{"formula": "BaAl2(P2O7)2", "sg": "P-1", "case": "Mg_Al center", "xc": "HSE06", "remark": "further charges may be stable", "(1−/0) CTL above the VBM [eV]": 0.74, "(1−/0) CTL below the CBM [eV]": 6.74}